Calculated properties

Crystal; Symmetry; System; Method; Remark; Result; experiment
Cr2Co3Ir3; Fmmm; +2.25% uniaxial strain along [100]; SOGGA; doubtful; net moment 0.05 μB/atom; -
K2TlI3; Immm; -; r2SCAN+rVV10; -; "mean Bader charge (K) 0.83 e; mean Bader charge (Tl) 0.59 e; mean Bader charge (I) -0.75 e"; -
K₂LiMnH₆; P3̄m1; -; r2SCAN+rVV10; -; volume 13.1 Å³/atom; -
MoRu₃Ga₂; P4/mmm; -; DFT-r2SCAN; -; "quadrupole coupling size (Ga) 3.59 MHz; highest NQR line (Ga) 1.80 MHz"; -
PdP₃O₉; P1̄; -; r2SCAN and HSE06; -; highest polar longitudinal frequency 1283 cm-1; -
Li₂CdSiO₄; Pmn2₁; at 300 kelvin; DFT-r2SCAN; -; "cubic forces at classical thermal displacements percent of harmonic 17; four phonon percent of heat carrying phonons scattering 6; tunnelling percent of conductivity 4"; -
HoCoSi; Pnma; -; DFT-r2SCAN; -; bulk modulus 102 GPa; -
Hf₃TiIn₂C₂; P3m1; -; DFT-r2SCAN; metallic, and in good metals electrons carry most of the heat; "electronic thermal conductivity by Wiedemann Franz at 300 K 58 W/(m K); bulk over shear modulus 1.35; longitudinal sound speed 5.16 km/s; transverse sound speed 3.15 km/s; mean sound speed 3.48 km/s; Debye temperature 403 K; minimum lattice thermal conductivity 0.96 W/(m K)"; -
Ag3F8; P21/c; -; DFT-r2SCAN; -; "largest spin moment within a sphere 0.54 μB; best other order less best altermagnet -1.2 meV per magnetic atom"; -
Ca₃PuHf₂N₆; C2/m; -; DFT-HSE06; -; theoretical band gap 1.40 eV; -
V₅Te₄; C2/m; -; DFT-r2SCAN; -; "mean phonon frequency (V) 200 cm-1; mean phonon frequency (Te) 118 cm-1"; -
La4Al3O10; I4/mmm; -; r2SCAN+rVV10; -; volume 11.6 Å³/atom; -
wolframite-type magnesium tungstate; P2/c; -1% [010] uniaxial strain; RS-DDH; -; theoretical band gap 5.50 eV; unstrained MgWO4 (wolframite, P2/c): band gap 4.06 eV (direct, optical absorption)
Ta₂NbTe₆; C2/m; -; r2SCAN+rVV10; -; "nearest neighbours (Ta–Te) 2.67 Å; nearest neighbours (Nb–Te) 2.85 Å"; -
NbMo₃SSe₇; P3m1; substitutional Cl on the S site (Cl_S), substitution level 1/4; r2SCAN+rVV10; -; density of states within about 0.4 eV of the Fermi level 0.276 states/eV per atom; -
Na₃Bi₂NpSe₆; C2/m; -; r2SCAN+rVV10; -; distance to the next valence band of its spin 0.11 eV; -
C₃H₄N₃ORbS₃; P1̄; -; r2SCAN+rVV10 shifted to the HSE06 gap; -; "refractive index at long wavelengths 1.97; electronic permittivity 3.88; refractive index at 589 nm 2.07; birefringence at long wavelengths 0.516; birefringence at 589 nm 0.652; Abbe number 11"; -
Sc2MgZn3; P-3m1; (11-20) surface; DFT-r2SCAN; -; surface energy 1.35 J/m2; -
Ir₂In₃; Immm; -; DFT-r2SCAN; -; "elastic constant (C11) 246 GPa; elastic constant (C12) 125 GPa; elastic constant (C13) 113 GPa; elastic constant (C22) 302 GPa; elastic constant (C23) 88.9 GPa; elastic constant (C33) 149 GPa"; -
YCo₂SiC; Cmcm; -; DFT-r2SCAN; -; "unscreened plasma energy of free electrons 3.12 eV; least unscreened plasma energy over polarisations 2.72 eV; lowest plasmon 17.71 eV; sunlight absorbed by an opaque piece 49 %; daylight through a 10 nm film 23 %; width of hyperbolic range 0.00 eV"; -
CuIrF6; C2/c; -; DFT-r2SCAN; -; "effective density of valence states at 300 K 1.2e+21 per cm³; distance to the next valence band of its spin 0.00 eV; distance to the valence top of the other spin 0.34 eV"; -
La₃Ir₀.₂₅Sb₀.₇₅O₇; Cmcm; substitutionally disordered alloy; DFT-r2SCAN; -; energy of formation -3.08 eV/atom; -
Na₂LiRhCl₆; R3; -0.8% [0001] uniaxial strain; DFT-PBEsol; -; "lowest optical phonon at the zone centre (negative if imaginary) 58.63 cm⁻¹; mean electronic relative permittivity 3.132; long-wavelength refractive index (mean over directions) 1.770; birefringence (extraordinary less ordinary index) -0.145"; -
Sr2ScAlO5; Cmc21; -; r2SCAN shifted to the HSE06 gap; -; "refractive index at long wavelengths 1.82; electronic permittivity 3.31; refractive index at 589 nm 1.85; birefringence at long wavelengths 0.040; birefringence at 589 nm 0.042; Abbe number 48"; -
Mg₁₆AgZn₁₂; Cm; -; DFT-r2SCAN; -; "states at the Fermi level per eV per atom of its element (Ag 4d) 0.031; states at the Fermi level per eV per atom of its element (Zn 3d) 0.006"; -
Pd3Ga2; R-3m; -; DFT-r2SCAN; -; "width of hyperbolic range 0.00 eV; mean interband ε2 from 800 to 2500 nm 27"; -
Mg7In5; C2/m; -; DFT-r2SCAN; -; "nearest neighbours (Mg–In) 3.02 Å; nearest neighbours (Mg–Mg) 3.11 Å"; -
cadmium selenide; R3̄m; -; HSE06+D3; -; bulk modulus 25 GPa; CdSe (P63mc): bulk modulus 55 GPa
C2/c clinoferrosilite (ferrous metasilicate); -; -; r2SCAN+U; -; "Neel temperature 25 K; mean field temperature 46 K; Curie Weiss temperature 32 K; magnon bandwidth 11 meV; fastest magnon speed 0.65 km/s; slowest magnon speed 0.46 km/s"; "FeSiO3 (orthoferrosilite, Pbca): Curie-Weiss temperature 27.4 K; FeSiO3 (pyroxene): Néel temperature 40 K"
a-Si-N (6 at.% N, balance Si, mass density 2.399 g cm⁻³); -; -; r2SCAN+rVV10; "a learned potential made the glass; this method failed its lab check; its conductivities tend to be low"; Allen-Feldman thermal conductivity (600 K) 0.842 W/(m K); -
SrHgF₆; R3̄m; -; DFT-r2SCAN; -; "electron mass (in the ab plane) 7.4 m_e; electron mass (along c) 3.9 m_e"; -
Li₁₂As₂BiP; Imm2; -; DFT-PBEsol; -; volume 16.8 Å³/atom; -